Computed values

| formula | space group | theory | result |
|---|---|---|---|
| YbI₂ | P3̄m1, trigonal | r²SCAN+rVV10 | rms displacement at 298 K (Yb, c) 0.170 Å; rms displacement at 298 K (Yb, perpendicular to c) 0.131 Å; rms displacement at 298 K (I, c) 0.146 Å; rms displacement at 298 K (I, perpendicular to c) 0.144 Å |
| α-BeI2 | Ibam | r²SCAN+rVV10 | rms displacement at 298 K (Be, a) 0.180 Å; rms displacement at 298 K (Be, b) 0.174 Å; rms displacement at 298 K (Be, c) 0.142 Å; rms displacement at 298 K (I, a) 0.182 Å; rms displacement at 298 K (I, b) 0.178 Å; rms displacement at 298 K (I, c) 0.153 Å |
| PdCaTeO₆ | P3̄1c, trigonal | r2SCAN meta-GGA | rms displacement at 298 K (Ca, c) 0.075 Å; rms displacement at 298 K (Ca, perpendicular to c) 0.084 Å; rms displacement at 298 K (Pd, c) 0.070 Å; rms displacement at 298 K (Pd, perpendicular to c) 0.054 Å; rms displacement at 298 K (Te, c) 0.071 Å; rms displacement at 298 K (Te, perpendicular to c) 0.055 Å |
| InFeAg₂O₄ | P3̄m1, trigonal | r²SCAN+U | rms displacement at 298 K (O, c) 0.078 Å; rms displacement at 298 K (O, perpendicular to c) 0.084 Å |
| NiZrGe | Pnma, orthorhombic | r2SCAN meta-GGA | rms displacement at 298 K (Ge, a) 0.066 Å; rms displacement at 298 K (Ge, b) 0.062 Å; rms displacement at 298 K (Ge, c) 0.072 Å |
| Zn₇CaO₈ | P3m1, trigonal | r2SCAN meta-GGA | rms displacement at 298 K (Ca, c) 0.142 Å; rms displacement at 298 K (Ca, perpendicular to c) 0.093 Å; rms displacement at 298 K (Zn, c) 0.094 Å; rms displacement at 298 K (Zn, perpendicular to c) 0.089 Å; rms displacement at 298 K (O, c) 0.099 Å; rms displacement at 298 K (O, perpendicular to c) 0.089 Å |
| RuTiP | P6̄2m, hexagonal | r2SCAN meta-GGA | rms displacement at 298 K (Ti, c) 0.074 Å; rms displacement at 298 K (Ti, perpendicular to c) 0.072 Å; rms displacement at 298 K (Ru, c) 0.096 Å; rms displacement at 298 K (Ru, perpendicular to c) 0.056 Å; rms displacement at 298 K (P, c) 0.066 Å; rms displacement at 298 K (P, perpendicular to c) 0.070 Å |
| stannite-type SnMnCu₂Se₄ | - | r2SCAN meta-GGA | rms displacement at 298 K (Se, c) 0.107 Å; rms displacement at 298 K (Se, perpendicular to c) 0.110 Å |